Computed values

Gd2Ti2O7 [Fd-3m]; HSE06; computed band gap: 4.42 eV; vs expt.: band gap = 3.5 eV (cubic pyrochlore)
In9Ir2Ca [#191]; r2SCAN; resistivity times mean free path along worst axis: 33.3 ×10⁻¹⁶ Ω m²